Simulation summary

| formula | symmetry | system | functional | calculated G₀W₀ quasiparticle gap to which the spectrum is aligned [eV] | lab value |
|---|---|---|---|---|---|
| trigonal caesium antimony bromide | P$\bar{3}$m1 | gap: G0W0, wavelength: 589, thickness: 500 | G₀W₀@r²SCAN | 3.14 | band gap 2.36 eV (trigonal) |